rev-vdW-DF2 run on H₄MnO₂Cl₂ (space group C2/m) (remark: not the ground state) finished: M_tot per f.u. = 5.00 μ_B